DFT results

vdW-DF-cx gives trigonal V2O (space group P-3m1) a unit-cell volume of 31.00 Å³ and a number of atoms in the cell of 3. r2SCAN gives tetragonal Mn3AsTe4 (space group I-42m) (remark: not the ground state) a conventional cell volume of 520.7 Å³, a number of atoms in the cell of 16 and a volume per atom of 32.55 Å³. r2SCAN predicts that Hf2Ta2O9 (space group Pma2) has a unit-cell volume of 362.4 Å³ and a number of atoms in the cell of 26. r2SCAN predicts that NaCuHfSe3 (space group Pnma) has a conventional cell volume (Z = 4) of 531.8 Å³.